{"formula": "Ti3NbV2Bi2", "sg": "I4mm, tetragonal", "xc": "DFT (r2SCAN)", "cell volume V (16 atoms) [Å³]": 286.9}
{"formula": "Ta3W2", "sg": "C2/m", "xc": "DFT-PBEsol", "conventional cell volume (Z = 4) [Å³]": 334.6}
{"formula": "Ti2TaNbRe2Au2", "sg": "Pmma, orthorhombic", "xc": "DFT (r2SCAN)", "volume of the unit cell [Å³]": 261.0, "number of formula units Z": 2}
{"formula": "Tl2BaSn2Te4", "sg": "C2/m", "xc": "MS1", "unit cell volume (18 atoms) [Å³]": 660.6}
{"formula": "Ti", "sg": "Fm-3m", "xc": "SCAN", "volume of the conventional unit cell (4 atoms) [Å³]": 69.44, "volume per atom [Å³]": 17.36}
{"formula": "LiV2ReO9", "sg": "P-3m1, trigonal", "xc": "DFT (r2SCAN)", "unit cell volume (Z = 2) [Å³]": 415.2}
{"formula": "NdDyBiO4Br", "sg": "P4mm", "xc": "DFT (r2SCAN)", "cell volume V [Å³]": 143.6, "number of atoms in the cell": 8}
{"formula": "Ge3SnSe2Te2", "sg": "P4mm, tetragonal", "xc": "DFT (r2SCAN)", "cell volume [Å³]": 212.1, "number of formula units Z": 1}
{"formula": "InGaAl2P4", "sg": "R3m, rhombohedral", "xc": "GFN1-xTB (tight binding)", "volume of the conventional unit cell (hexagonal axes) [Å³]": 545.7, "number of atoms in the cell": 24, "volume per atom [Å³]": 22.74}
{"formula": "Mg4HfSiO8", "sg": "F-43m", "xc": "DFT (r2SCAN)", "cell volume (56 atoms) [Å³]": 586.5}
{"formula": "CoAg2Al2", "sg": "I4mm, tetragonal", "xc": "DFT (r2SCAN)", "unit cell volume [Å³]": 148.1, "number of formula units Z": 2}
{"formula": "CaCoCuSi2", "sg": "I-4m2", "xc": "DFT-PBEsol", "cell volume (10 atoms) [Å³]": 151.4, "volume per atom [Å³]": 15.14}
{"formula": "RhCo4", "sg": "Immm, orthorhombic", "xc": "MACE-MPA-0 (machine-learned potential)", "conventional cell volume [Å³]": 117.9, "number of atoms in the cell": 10}
{"formula": "strontium metaborate", "sg": "Cc, monoclinic", "xc": "DFT (r2SCAN)", "unit-cell volume (28 atoms) [Å³]": 309.4}
{"formula": "MgB2Se4", "sg": "I4/m, tetragonal", "xc": "DFT (LDA)", "conventional cell volume (Z = 2) [Å³]": 267.5, "volume per atom [Å³]": 19.10}
{"formula": "marcasite-type osmium diphosphide", "sg": "Pnnm, orthorhombic", "xc": "DFT (r2SCAN)", "cell volume V (6 atoms) [Å³]": 88.68}
{"formula": "TaCo3", "sg": "P63/mmc, hexagonal", "xc": "SG4", "volume of the unit cell (Z = 2) [Å³]": 92.55}
{"formula": "AuAl3P4", "sg": "P3m1, trigonal", "xc": "DFT-PBEsol", "cell volume V (Z = 1) [Å³]": 164.0}
{"formula": "Mo2SSe3", "sg": "P3m1, trigonal", "xc": "r2SCAN+rVV10", "unit-cell volume [Å³]": 120.0, "number of formula units Z": 1}
{"formula": "BaLaThCuAu2Bi4", "sg": "Cc, monoclinic", "xc": "r2SCAN+rVV10", "volume of the conventional unit cell [Å³]": 1101, "number of atoms in the cell": 40, "volume per atom [Å³]": 27.53}
{"formula": "TaW", "sg": "Cmme, orthorhombic", "xc": "DFT (r2SCAN)", "conventional cell volume (8 atoms) [Å³]": 134.7}
{"formula": "SbGa3N3As", "sg": "Cm", "xc": "r2SCAN+SOC", "volume of the unit cell [Å³]": 242.2, "number of atoms in the cell": 16, "volume per atom [Å³]": 15.14}
{"formula": "Zr3NbSi2", "sg": "Cmcm, orthorhombic", "xc": "DFT (r2SCAN)", "volume of the unit cell [Å³]": 443.2, "number of atoms in the cell": 24, "volume per atom [Å³]": 18.47}
{"formula": "B1 scandium monosulphide", "xc": "DFT (r2SCAN)", "unit cell volume (8 atoms) [Å³]": 142.0}